Computed values

Task: estimate the r2SCAN result for Ti2W3As4 (space group Cm).
Answer: electronic DOS at the Fermi energy 0.31 per eV per atom

Task: estimate the r2SCAN result for Y4ScAg (space group P4/mmm).
Answer: electronic DOS at the Fermi energy 0.99 per eV per atom

Q: What does r2SCAN give for Zr2MnAl3 (space group P63/mmc)?
A: The electronic DOS at the Fermi energy is 0.47 per eV per atom.

Task: estimate the r2SCAN result for Ru3Rh13 (space group Amm2).
Answer: electronic DOS at the Fermi energy 1.14 per eV per atom